Calculations on C12H8CoN10 in C2/m with r²SCAN+rVV10 yield an electrons per atom (filled shells, Co 3d) of 7.4, a band centre from the valence band top (filled shells, Co 3d) of -1.50 eV, an electrons per atom (filled shells, C 2p) of 2.3, a band centre from the valence band top (filled shells, C 2p) of -6.06 eV, an electrons per atom (filled shells, N 2p) of 3.2 and a band centre from the valence band top (filled shells, N 2p) of -5.01 eV.
Calculations on BaSrZnGa in R3m with r²SCAN+rVV10 yield a field gradient Vzz (Ba) of -4.34 ×10²¹ V/m², a field gradient's asymmetry (Ba) of 0.00, a quadrupole coupling size (Ba) of 24.8 MHz, a highest NQR line (Ba) of 12.4 MHz, a field gradient Vzz (Sr) of 1.81 ×10²¹ V/m² and a field gradient's asymmetry (Sr) of 0.00.
Calculations on V_{Zn}–S_{O} in wurtzite ZnO in P6_3mc with r²SCAN (remark: S_O–v_Zn can rearrange into a lower defect) yield a metastable transition level above valence band (+2/+1) of -0.80 eV, a metastable transition level above valence band (0/-1) of 0.52 eV and a metastable transition level above valence band (-1/-2) of 0.84 eV.
With r²SCAN, we obtain for a chemically disordered alloy of MgxPd1−xF2 (x = 0.5) in P4_2/mnm an energy of formation of -2.59 eV per atom.
With r²SCAN, we obtain for FeCoNi2 in Cmcm an energy of formation of -0.09 eV per atom.
With r²SCAN, we obtain for Ag4Zn in I4/m a shear modulus of 24.0 GPa, a Young's modulus of 67.0 GPa, a Poisson ratio of 0.39, a density of 9.91 g/cm³, a hydrostatic bulk modulus of 105 GPa and a universal anisotropy index of 3.0.
With r²SCAN, we obtain for Ti3RhC in Imma a wavelength (dip in reflectance) of 510 nm and a reflectance (dip in reflectance) of 44 %.
Calculations on Nb3SeS3 in P6_3/m with r²SCAN yield an absorption of a small sphere in water (400 to 700 nm) of 12 μm²/μm³ and an absorption of a small sphere in water (700 to 1350 nm) of 3.8 μm²/μm³.
With r²SCAN, we obtain for LiAlSe2 in Pna2_1 a largest n3r of 3.88 pm/V and a largest n3r over the permittivity along the field of 0.58 pm/V.
With r²SCAN+rVV10, we obtain for Ba9Sb3N2 in P-3m1 a states at the Fermi level per eV per atom of its element (Ba 5d) of 0.68, a states at the Fermi level per eV per atom of its element (Sb 5s) of 0.007, a states at the Fermi level per eV per atom of its element (Sb 5p) of 0.073 and a states at the Fermi level per eV per atom of its element (N 2p) of 0.014.
With r²SCAN, we obtain for Ca3GeO in Pnma (at 300 K) a frequency below which heat is carried in 100 nm grains (50%) of 105 cm-1 and a frequency below which heat is carried in 100 nm grains (90%) of 307 cm-1.
Calculations on Cu3PS4 in Pmn21 (-1.5% biaxial strain in the (010) plane) with r²SCAN+D3(BJ) yield a static permittivity of 9.8.
With r²SCAN, we obtain for Y2Ni3CuAl4 in P-4m2 (remark: metallic, and in good metals electrons carry most of the heat) a bulk over shear modulus of 4.18, a longitudinal sound speed of 5.27 km/s, a transverse sound speed of 2.24 km/s, a mean sound speed of 2.54 km/s, a Debye temperature of 297 K and a minimum lattice thermal conductivity of 0.84 W/(m K).
With r²SCAN+rVV10, we obtain for the (001) surface of Yb3SiO in Pnma a work function of 2.63 eV.
Calculations on V_{Ba}⁰ (site 1 of 2) in Ba3Ti2MnO9 in P-3m1 (45-atom simulation cell) with vdW-DF2 yield a calculated widest gap near the Fermi level of 0.998 eV and a calculated gap between filled and empty levels of 0.000 eV.
With r²SCAN, we obtain for ScHf2Co in Pnma a mean interband ε2 from 800 to 2500 nm of 38.